Within PW91, MgGeN2 (magnesium germanium nitride) [P3m1] is found to have a unit cell volume of 50.42 Å³ and a number of formula units Z of 1.
Within r2SCAN meta-GGA, TaAl2 [P6222] is found to have a unit cell volume (Z = 3) of 149.4 Å³.